Calculated properties

[r²SCAN+rVV10] Ba3Pd4Bi2As2 in #164: magnitude of the As quadrupole coupling constant = 91.9 MHz, frequency of the uppermost As NQR line = 45.9 MHz
[DFT (r2SCAN)] EuCuP in #194: magnitude of the Cu quadrupole coupling constant = 49.7 MHz, frequency of the uppermost Cu NQR line = 24.8 MHz, Vzz(P) = -1.84 ×10²¹ V/m², quadrupole asymmetry parameter for phosphorus = 0.00
[DFT (r2SCAN)] SrZn2Ga5 in #71: magnitude of the Zn quadrupole coupling constant = 8.24 MHz, frequency of the uppermost Zn NQR line = 2.41 MHz
[DFT (r2SCAN)] Sc3Ru2Ga in P4/mmm: magnitude of the Ga quadrupole coupling constant = 11.7 MHz, frequency of the uppermost Ga NQR line = 5.83 MHz
[DFT (r2SCAN)] LaZn2Al2 in #139: magnitude of the Zn quadrupole coupling constant = 0.320 MHz, frequency of the uppermost Zn NQR line = 0.096 MHz, Vzz(Al) = -1.93 ×10²¹ V/m², quadrupole asymmetry parameter for aluminum = 0.00, magnitude of the Al quadrupole coupling constant = 6.83 MHz, frequency of the uppermost Al NQR line = 2.05 MHz
[DFT (r2SCAN)] MgZr6O12 in #148: magnitude of the Zr quadrupole coupling constant = 23.2 MHz, frequency of the uppermost Zr NQR line = 6.39 MHz
[DFT (r2SCAN)] CaCuN in #131: magnitude of the Cu quadrupole coupling constant = 56.5 MHz, frequency of the uppermost Cu NQR line = 28.4 MHz, Vzz(N) = 3.45 ×10²¹ V/m², quadrupole asymmetry parameter for nitrogen = 0.33, magnitude of the N quadrupole coupling constant = 1.70 MHz, frequency of the uppermost N NQR line = 1.42 MHz
[r²SCAN+rVV10] C15H17NO in #4: magnitude of the N quadrupole coupling constant = 4.43 MHz, frequency of the uppermost N NQR line = 3.53 MHz
[r²SCAN+rVV10] Cs2CoPd2Se4 in #69: magnitude of the Co quadrupole coupling constant = 115 MHz, frequency of the uppermost Co NQR line = 23.5 MHz, Vzz(Se) = -8.33 ×10²¹ V/m², quadrupole asymmetry parameter for selenium = 0.69
[r²SCAN+rVV10] C7H3N2NaO6 in P3121: magnitude of the N quadrupole coupling constant = 1.23 MHz, frequency of the uppermost N NQR line = 0.943 MHz
[DFT (r2SCAN)] LaRu2Ga2C in P4/mmm: magnitude of the Ru quadrupole coupling constant = 46.3 MHz, frequency of the uppermost Ru NQR line = 13.9 MHz, Vzz(Ga) = -0.70 ×10²¹ V/m², quadrupole asymmetry parameter for gallium = 0.00, magnitude of the Ga quadrupole coupling constant = 2.88 MHz, frequency of the uppermost Ga NQR line = 1.44 MHz
[DFT (r2SCAN)] Ca2Sc2CBi2 in #139: magnitude of the Sc quadrupole coupling constant = 63.3 MHz, frequency of the uppermost Sc NQR line = 13.6 MHz, Vzz(C) = 0.92 ×10²¹ V/m², quadrupole asymmetry parameter for carbon = 0.00, Vzz(Bi) = 4.26 ×10²¹ V/m², quadrupole asymmetry parameter for bismuth = 0.00
[DFT (r2SCAN)] Y2CoAs in #38: magnitude of the As quadrupole coupling constant = 44.6 MHz, frequency of the uppermost As NQR line = 22.5 MHz